Computed values

formula	symmetry	theory	result
scandium antimonide	P6_3/mmc, no. 194	DFT (PBEsol)	volume of the conventional unit cell 121.8 Å³; number of formula units Z 2
NpS2	P4/nmm	DFT (PBEsol)	conventional cell volume 110.9 Å³; number of formula units Z 2
Cd3Pb2SeTe4	I4mm, no. 107	DFT (r2SCAN)	unit cell volume 599.8 Å³; number of formula units Z 2; volume per atom 29.99 Å³
MnTiCu	P4/nmm	DFT (r2SCAN)	conventional cell volume 78.19 Å³; number of formula units Z 2
AlIn6Bi17O36	P1, no. 1	r²SCANh	conventional cell volume 971.4 Å³; number of atoms in the cell 60
Cu6PdGe2	Immm, no. 71	DFT (r2SCAN)	unit cell volume (Z = 2) 238.1 Å³
Fe4Mn3CrTi3Zr	Pm, no. 6	DFT (r2SCAN)	unit cell volume 169.0 Å³; number of formula units Z 1; volume per atom 14.08 Å³
WO2	P21/c	r²SCAN+U	volume of the unit cell (Z = 4) 143.8 Å³